{"formula": "NiPSe3 (nickel phosphorus triselenide)", "sg": "R-3, rhombohedral", "xc": "r²SCAN+rVV10", "ab-plane hole mass [m_0]": 2.0, "hole effective mass along the c axis [m_0]": 2.6}